## Ca2BeZn3P4 (P-3m1), (0001) surface plane
the study of adsorption in HSE06+D4 (starting from r²SCAN's structures) results
E_ads of CO (HSE06+D4): -0.79 eV